Computed values

Crystal  Space group  Theory  Density [g/cm³]  Energy above competing phases [meV/atom]  Cohesive energy [eV/atom]
Se₄SnSr₂  I4₁/a  r²SCAN  4.01  7  3.96